With r2SCAN, we obtain for Ti$_4$Mn$_3$Pt (space group Pmmm) a magnetic moment per formula unit of 0.87 μB.
With r2SCAN, we obtain for Er$_2$B$_3$C$_2$ (space group Cmmm) (remark: another spin order may be lower) a net magnetic moment of 6.02 μB per formula unit.
Calculations on Cu$_3$MoO$_6$ (space group P$\bar{1}$) with r2SCAN yield a magnetic moment per formula unit of 0.00 μB.
Calculations on AgFeCl6 (space group P21/m) with r²SCAN+U+rVV10 yield a net moment per formula unit of 0.00 μB.
Calculations on Na$_2$CuPuCl$_8$ (space group P$\bar{1}$) with r²SCAN+rVV10 yield a total spin moment per formula unit of 3.0 μB.
With r2SCAN, we obtain for Ti10Ga3Sb3 (space group Fmm2) a magnetic moment of 0.00 μB per formula unit.
Calculations on TiCrAs$_2$ (space group Pmc2$_1$) with PBEsol (remark: another spin order may be lower) yield a net magnetic moment per formula unit of 2.01 μB.
Calculations on Sr$_2$FeTeO$_6$ (space group I4/m) with r2SCAN (remark: another spin order may be lower) yield a net magnetic moment of 4.13 μB/formula unit.